{"formula": "La₃Pd₄H₁₂", "sg": "#229", "xc": "r2SCAN", "total spin moment per formula unit [μB]": 0.00}
{"formula": "FeCoPdNi", "sg": "#10", "xc": "WC", "remark": "another spin order may be lower", "total spin moment per formula unit [μB]": 5.53}
{"formula": "Hf₅FeS₆", "sg": "#162", "xc": "AM05+SOC", "remark": "not the ground state", "net moment [μB/formula unit]": 3.58}
{"formula": "LiGaGe₂N₄", "sg": "#31", "xc": "HSE06", "magnetic moment [μB/formula unit]": 0.00}
{"formula": "KLiBa₂(O₂)F₄", "sg": "#36", "xc": "r2SCAN+rVV10", "net moment [μB/formula unit]": 0.00}
{"formula": "TaFe₄Zn", "sg": "#216", "xc": "r2SCAN", "total spin moment per formula unit [μB]": 7.19}
{"formula": "FeVO4", "sg": "Cc", "xc": "r2SCANh", "magnetic moment [μB per formula unit]": 0.00}
{"formula": "Ta₄NbFe", "sg": "#12", "xc": "r2SCAN+rVV10", "remark": "another spin order may be lower", "net moment [μB/formula unit]": 0.55}
{"formula": "Si₂Se₃", "sg": "#148", "xc": "r2SCAN+rVV10", "net moment [μB per formula unit]": 0.00}
{"formula": "CaNi₅", "sg": "#191", "xc": "r2SCAN", "magnetic moment [μB per formula unit]": 2.59}
{"formula": "cubic magnesium silicide", "xc": "HSEsol", "total magnetic moment per formula unit [μB]": 0.00}
{"formula": "EuTcH₈", "sg": "#38", "xc": "r2SCAN", "net magnetic moment per formula unit [μB]": 0.79}